Calculated properties

According to r2SCAN meta-GGA, the (20-1) surface of Hg8Cd7PdO16 in C2/m (remark: may be polar) has a surface energy γ of 0.44 J/m2.
At the r2SCAN+rVV10 level, Ba1 Cd1 S2 (100) in Pnma shows a surface energy γ of 0.75 J/m2.